{"compound": "YIrGa5", "space_group": "P4/mmm", "method": "HSE", "DOS within ~0.2 eV of EF [states/eV per atom]": 0.282, "isotropic shear modulus μ (Hill approximation) [GPa]": 53.94, "Young's modulus E in the Hill approximation [GPa]": 136.7, "C11 [GPa]": 194.5, "C12 [GPa]": 33.69, "C13 [GPa]": 61.96}
{"compound": "tetragonal VNi2Ga", "space_group": "P4/mmm, No. 123", "method": "r²SCAN", "DOS within ~0.2 eV of EF [states/eV per atom]": 0.912, "mean Fermi velocity ⟨vF⟩ [10⁵ m/s]": 3.208, "isotropic shear modulus μ (Hill approximation) [GPa]": 73.13, "Young's modulus E in the Hill approximation [GPa]": 195.3, "C11 [GPa]": 273.9, "C12 [GPa]": 137.8}
{"compound": "FeRhAl2", "space_group": "P4/mmm", "method": "HSE", "DOS within ~0.2 eV of EF [states/eV per atom]": 0.231, "spin polarisation of the electronic states near the Fermi level [%]": -26.88, "isotropic shear modulus μ (Hill approximation) [GPa]": 134.4, "Young's modulus E in the Hill approximation [GPa]": 326.1, "C11 [GPa]": 360.2, "C12 [GPa]": 92.25}
{"compound": "PdCuSc2", "space_group": "Fm-3m", "system": "on the lattice of PdCuAl2", "method": "vdW-DF2", "DOS within ~0.2 eV of EF [states/eV per atom]": 0.724, "mean Fermi velocity ⟨vF⟩ [10⁵ m/s]": 4.686}
{"compound": "trigonal Ti6N", "space_group": "P-31m, No. 162", "system": "(0001)-plane biaxial strain: +1.5%, cell clamped out of plane", "method": "DFT-LDA", "DOS within ~0.2 eV of EF [states/eV per atom]": 0.968}
{"compound": "Ca2Pd2Cu", "system": "thin film exposing the (100) face, roughly 7 angstroms thick, using the ordered phase's crystallographic axes, outermost calcium atoms replaced by barium", "method": "HSE", "DOS within ~0.2 eV of EF [states/eV per atom]": 0.310}
{"compound": "orthorhombic LuScMn4C4", "space_group": "F222, No. 22", "system": "+2.4% (001) biaxial strain", "method": "r2SCAN+SOC", "DOS within ~0.2 eV of EF [states/eV per atom]": 0.739}
{"compound": "Au3Ag2In2", "space_group": "C2/m", "system": "(100) surface, 17.7 Å film", "method": "r²SCAN", "DOS within ~0.2 eV of EF [states/eV per atom]": 0.306}
{"compound": "cubic CoCuAl2", "space_group": "Fm-3m, No. 225", "method": "GGA-PBEsol", "DOS within ~0.2 eV of EF [states/eV per atom]": 0.521, "mean Fermi velocity ⟨vF⟩ [10⁵ m/s]": 5.483, "isotropic shear modulus μ (Hill approximation) [GPa]": 70.09, "Young's modulus E in the Hill approximation [GPa]": 183.7, "C11 [GPa]": 202.5, "C12 [GPa]": 140.9}
{"compound": "tetragonal W5Mo4", "space_group": "I4/mmm, No. 139", "system": "at 5 GPa", "method": "r²SCAN", "DOS within ~0.2 eV of EF [states/eV per atom]": 0.452}
{"compound": "Ba2CuO3", "space_group": "Immm", "method": "DFT-LDA", "DOS within ~0.2 eV of EF [states/eV per atom]": 0.119}
{"compound": "orthorhombic La3YBi4", "space_group": "Cmmm, No. 65", "system": "[100], [001] shear strain component = +6.75%", "method": "BEEF-vdW", "DOS within ~0.2 eV of EF [states/eV per atom]": 0.129, "total energy per atom referenced to zero strain [meV per atom]": 26.16, "σ_shear [GPa]": 3.443}
{"compound": "A15 V3Au", "system": "+2.4% (001) biaxial strain", "method": "GGA-PBEsol", "remark": "doubtful: the average over energy may be far from the value at the Fermi level itself, and can even change the other way", "DOS within ~0.2 eV of EF [states/eV per atom]": 1.790}
{"compound": "tetragonal Ta3Nb2Zn", "space_group": "P4/mmm, No. 123", "method": "HSE", "DOS within ~0.2 eV of EF [states/eV per atom]": 0.871}
{"compound": "hexagonal LuTaN2", "space_group": "P63/mmc, No. 194", "method": "SCAN+rVV10", "DOS within ~0.2 eV of EF [states/eV per atom]": 0.014}
{"compound": "rhombohedral AgCd2Ga", "space_group": "R3m, No. 160", "system": "lattice fixed to that of AgZn2Ga", "method": "GGA-PBEsol", "DOS within ~0.2 eV of EF [states/eV per atom]": 0.252, "mean Fermi velocity ⟨vF⟩ [10⁵ m/s]": 10.54}